Mg2CdO3 in No. 71 by r²SCAN => unit cell volume (12 atoms) 128.4 Å³
InAlO3 in No. 36 by r²SCAN+D3(BJ) => unit-cell volume (Z = 4) 241.7 Å³
La6Sn3O2 in No. 139 by r²SCAN => cell volume (Z = 2) 642.5 Å³
GdPtSi in Pnma by GGA-PBE => unit cell volume (Z = 4) 230.6 Å³
Ta3Nb2VN6 in No. 174 by PET-OMat-S (machine-learned potential) => volume of the unit cell 135.6 Å³, number of formula units Z 1, volume per atom 11.30 Å³
germanium(II) telluride (GeTe) in No. 31 by r²SCAN+D4 => cell volume (4 atoms) 112.2 Å³
CuIn2AsTe2 in Cc by r²SCAN => unit-cell volume (Z = 4) 715.2 Å³
LaO2 in Immm by optB88-vdW => cell volume (Z = 4) 201.2 Å³
Rb7TlGe7SiTe12 in No. 146 by r²SCAN+rVV10 => cell volume V (hexagonal axes, Z = 3) 3042 Å³
BeCu2TiTe4 in No. 82 by GGA-PBEsol => unit cell volume 403.9 Å³, number of formula units Z 2
MgZn3AlAsS4 in No. 1 by r²SCAN => cell volume V (Z = 1) 208.5 Å³
CaLaAlSi in No. 38 by r²SCAN => volume of the unit cell (Z = 2) 215.1 Å³
In2AsP in No. 44 by PET-OMAD-S (machine-learned potential) => cell volume V 687.4 Å³, number of formula units Z 8
CsCuAuVTe4 in Pna21 by r²SCAN+rVV10 => cell volume (Z = 4) 1008 Å³
CsMgI3 in Pm-3m by r²SCAN+rVV10 => conventional cell volume (Z = 1) 196.5 Å³
K2Ag2ZrTe4 in C222 by HSE => unit cell volume 623.5 Å³, number of formula units Z 2